Simulation summary

With SCAN, we obtain for ZrTaAl4 (F-43m) a unit cell volume of 393.3 Å³, a number of atoms in the cell of 24 and a volume per atom of 16.39 Å³.

With DFT (r2SCAN), we obtain for Yb3InC (Pm-3m) (remark: doubtful: two programs disagree under PBEsol) a unit cell volume of 123.3 Å³ and a number of atoms in the cell of 5.

With DFT (r2SCAN), we obtain for δ-CsPbI3 (Pnma) a unit cell volume (Z = 4) of 931.8 Å³.

With r2SCAN+rVV10, we obtain for Ca3Zn2Ga2 (C2/m) a unit cell volume (Z = 4) of 643.7 Å³.